Within DFT (r2SCAN), Ca2ZnSn (space group Fm-3m, No. 225) is found to have an unscreened free-carrier plasma energy ħω_p of 1.99 eV, a lowest-energy plasmon of 11.68 eV, a −ε1/ε2 at 633 nm of 0.30, a fraction of incident sunlight absorbed by an opaque specimen of 37 %, a light transmittance τv of a 10 nm layer of 33 % and an average imaginary part of the interband relative permittivity (800–2500 nm) of 50.
Within DFT (r2SCAN), LaRu3Si7 (space group R-3c, No. 167) is found to have an unscreened free-carrier plasma energy ħω_p of 2.25 eV, a lowest unscreened intraband plasma energy over electric-field directions of 2.09 eV, a lowest-energy plasmon of 17.72 eV, a fraction of incident sunlight absorbed by an opaque specimen of 53 %, a light transmittance τv of a 10 nm layer of 25 % and a spectral width of the hyperbolic regime of 0.00 eV.
La2Pt4CuGa3 (space group P-4m2, No. 115) was studied in DFT (r2SCAN), where its unscreened free-carrier plasma energy ħω_p equals 3.90 eV, its lowest unscreened intraband plasma energy over electric-field directions equals 3.01 eV, its lowest-energy plasmon equals 13.21 eV, its −ε1/ε2 at 633 nm equals 0.42, its fraction of incident sunlight absorbed by an opaque specimen equals 40 % and its light transmittance τv of a 10 nm layer equals 33 %.
MgAl5 (space group P-6m2, No. 187) was studied in DFT (r2SCAN), where its unscreened free-carrier plasma energy ħω_p equals 9.57 eV, its lowest unscreened intraband plasma energy over electric-field directions equals 9.34 eV, its lowest-energy plasmon equals 15.10 eV, its −ε1/ε2 at 633 nm equals 3.1, its fraction of incident sunlight absorbed by an opaque specimen equals 8 % and its light transmittance τv of a 10 nm layer equals 9 %.
TiV3W4 (space group Pmmm, No. 47) was studied in DFT (r2SCAN), where its unscreened free-carrier plasma energy ħω_p equals 6.66 eV, its lowest unscreened intraband plasma energy over electric-field directions equals 5.94 eV, its lowest-energy plasmon equals 16.11 eV, its fraction of incident sunlight absorbed by an opaque specimen equals 35 %, its light transmittance τv of a 10 nm layer equals 19 % and its spectral width of the hyperbolic regime equals 0.00 eV.
Zr2NbB6 (space group P6/mmm) was studied in DFT (r2SCAN), where its unscreened free-carrier plasma energy ħω_p equals 6.28 eV, its lowest unscreened intraband plasma energy over electric-field directions equals 5.58 eV, its lowest-energy plasmon equals 21.65 eV, its fraction of incident sunlight absorbed by an opaque specimen equals 40 %, its light transmittance τv of a 10 nm layer equals 25 % and its spectral width of the hyperbolic regime equals 0.00 eV.
La2Zn5In (space group Cmcm, No. 63) was studied in DFT (r2SCAN), where its unscreened free-carrier plasma energy ħω_p equals 2.65 eV, its lowest unscreened intraband plasma energy over electric-field directions equals 2.29 eV, its lowest-energy plasmon equals 12.12 eV, its −ε1/ε2 at 633 nm equals 0.11, its fraction of incident sunlight absorbed by an opaque specimen equals 40 % and its light transmittance τv of a 10 nm layer equals 22 %.
Within DFT (r2SCAN), Ti4Ta2NbMo2 (space group P-1, No. 2) is found to have an unscreened free-carrier plasma energy ħω_p of 3.98 eV, a lowest unscreened intraband plasma energy over electric-field directions of 3.58 eV, a lowest-energy plasmon of 10.07 eV, a −ε1/ε2 at 633 nm of 0.24, a fraction of incident sunlight absorbed by an opaque specimen of 36 % and a light transmittance τv of a 10 nm layer of 25 %.
MgNi2IrB (space group P4/mmm) was studied in DFT (r2SCAN), where its unscreened free-carrier plasma energy ħω_p equals 1.56 eV, its lowest-energy plasmon equals 16.48 eV, its −ε1/ε2 at 633 nm equals 0.20, its fraction of incident sunlight absorbed by an opaque specimen equals 41 %, its light transmittance τv of a 10 nm layer equals 24 % and its spectral width of the hyperbolic regime equals 0.00 eV.
Ac4IrBr5 (space group Immm, No. 71) was studied in r2SCAN+rVV10, where its unscreened free-carrier plasma energy ħω_p equals 2.00 eV, its lowest unscreened intraband plasma energy over electric-field directions equals 0.64 eV, its lowest-energy plasmon equals 11.08 eV, its fraction of incident sunlight absorbed by an opaque specimen equals 73 %, its light transmittance τv of a 10 nm layer equals 70 % and its spectral width of the hyperbolic regime equals 0.36 eV.
Within DFT (r2SCAN), Ni2Au2In (space group P4/mbm, No. 127) is found to have an unscreened free-carrier plasma energy ħω_p of 3.99 eV, a lowest unscreened intraband plasma energy over electric-field directions of 3.81 eV, a lowest-energy plasmon of 10.86 eV, a −ε1/ε2 at 633 nm of 0.15, a fraction of incident sunlight absorbed by an opaque specimen of 41 % and a light transmittance τv of a 10 nm layer of 25 %.
DyRu2P2 (space group I4/mmm, No. 139) was studied in DFT (r2SCAN), where its unscreened free-carrier plasma energy ħω_p equals 4.38 eV, its lowest unscreened intraband plasma energy over electric-field directions equals 3.78 eV, its lowest-energy plasmon equals 20.81 eV, its fraction of incident sunlight absorbed by an opaque specimen equals 48 %, its light transmittance τv of a 10 nm layer equals 32 % and its spectral width of the hyperbolic regime equals 0.00 eV.
Within DFT (r2SCAN), FeRhPd (space group I4mm, No. 107) is found to have an unscreened free-carrier plasma energy ħω_p of 5.91 eV, a lowest unscreened intraband plasma energy over electric-field directions of 4.90 eV, a −ε1/ε2 at 633 nm of 0.47, a fraction of incident sunlight absorbed by an opaque specimen of 30 %, a light transmittance τv of a 10 nm layer of 18 % and a spectral width of the hyperbolic regime of 0.00 eV.
Within DFT (r2SCAN), Sc6Ag5Au (space group Cmmm, No. 65) is found to have an unscreened free-carrier plasma energy ħω_p of 4.62 eV, a lowest unscreened intraband plasma energy over electric-field directions of 4.48 eV, a lowest-energy plasmon of 11.14 eV, a −ε1/ε2 at 633 nm of 0.39, a fraction of incident sunlight absorbed by an opaque specimen of 42 % and a light transmittance τv of a 10 nm layer of 54 %.
Within DFT (r2SCAN), DyAu2Al2 (space group P4/nmm, No. 129) is found to have an unscreened free-carrier plasma energy ħω_p of 5.60 eV, a lowest unscreened intraband plasma energy over electric-field directions of 4.76 eV, a lowest-energy plasmon of 12.36 eV, a −ε1/ε2 at 633 nm of 0.54, a fraction of incident sunlight absorbed by an opaque specimen of 37 % and a light transmittance τv of a 10 nm layer of 39 %.
Sr2Au3ZnGe4 (space group P-4m2, No. 115) was studied in DFT (r2SCAN), where its unscreened free-carrier plasma energy ħω_p equals 4.66 eV, its lowest unscreened intraband plasma energy over electric-field directions equals 3.39 eV, its lowest-energy plasmon equals 12.96 eV, its −ε1/ε2 at 633 nm equals 0.17, its fraction of incident sunlight absorbed by an opaque specimen equals 40 % and its light transmittance τv of a 10 nm layer equals 36 %.